Computed values

- Sr4PbTe5 [I4/mmm, tetragonal]: r2SCAN+rVV10 energy above hull 7 meV/atom, cohesive energy 4.06 eV/atom, density 5.44 g/cm³, formation energy with spin-orbit coupling -1.697 eV/atom
- Sm3Si6N11 [P4bm]: DFT (r2SCAN) (remark: signs depend on the cell's orientation) electrons' part of the Pockels coefficient (r13) -0.59 pm/V, electrons' part of the Pockels coefficient (r33) 0.46 pm/V, electrons' part of the Pockels coefficient (r51) -0.62 pm/V